compound  space group  functional  volume-normalised absorption cross-section of a small spherical particle in water over 400–700 nm [μm²/μm³]  volume-normalised absorption cross-section of a small spherical particle in water over 700–1350 nm [μm²/μm³]
Ca$_2$Pd$_3$  Immm  r²SCAN  18  7.2
Y$_2$SnSi$_2$  P4/mbm  r²SCAN  14  4.9
Rh8Ir  I4/mmm  r²SCAN  6.3  1.4
Mg$_3$Pd$_3$Au$_2$  Pmmm  r²SCAN  22  3.9
CaPd$_2$Ga$_2$  I4/mmm  r²SCAN  33  4.2
Ti2TaB6  P6/mmm  r²SCAN  15  6.3
L21 Rh$_2$MnGe  -  r²SCAN  14  7.0
YHfRh  Imma  r²SCAN  15  5.6
Rb$_3$Mn$_4$F$_{12}$  Im$\bar{3}$m  r2SCAN+U  0.37  6.3
Mg$_3$Pt$_4$In$_4$  Immm  r²SCAN  19  3.3
CaScB$_{12}$  P4/mmm  r²SCAN  11  10
Y$_2$Bi  I4/mmm  r2SCAN+rVV10  13  8.7
BaRu$_2$Ga$_2$C  P4/mmm  r²SCAN  16  5.6
YFe$_2$Al$_2$B  P4/mmm  r²SCAN  18  7.3
Tl3RhO6  R-3  r²SCAN  12  3.0
LaIr$_2$SnSb  P4/nmm  r²SCAN  17  6.3
LiPd$_2$AgH$_2$  Cmmm  r²SCAN  21  14
ScAu$_2$Al  P6$_3$/mmc  r²SCAN  15  6.3
ScZrCd6  P-6m2  r²SCAN  20  5.5
BaRhAgSn$_2$  I$\bar{4}$m2  r²SCAN  21  11
V$_2$Mo$_3$Al  C2/m  r²SCAN  9.5  3.4
Hf$_2$FeRh  P4/mmm  r²SCAN  14  7.0
BaPtInSn2  Imm2  r²SCAN  17  5.8
Ti$_3$PdC  I4/mcm  r²SCAN  13  5.2
YMg$_2$Au$_4$Zn  R$\bar{3}$m  r²SCAN  15  3.6
CaCu$_2$Al$_3$  P6/mmm  r²SCAN  15  4.8
La6Zn7  R-3m  r²SCAN  15  3.2
ScVRu$_2$  P4/mmm  r²SCAN  7.3  2.7
MgMnB4  P6/mmm  r²SCAN  17  8.4
Re$_2$Al  I4/mmm  r²SCAN  5.3  4.1
Sc$_3$Ru$_3$GeAs$_2$  P$\bar{6}$2m  r²SCAN  11  5.0
TaPd6Pt  I4/mmm  r²SCAN  11  2.9